Simulation summary

* Bi1 Sb1 (space group R3m): optB86b-vdW volume of the unit cell (hexagonal axes) 200.5 Å³, number of atoms in the cell 6
* Ba1 Cu4 O4 Pb1 (space group P2/c): r²SCAN volume of the unit cell 321.6 Å³, number of atoms in the cell 20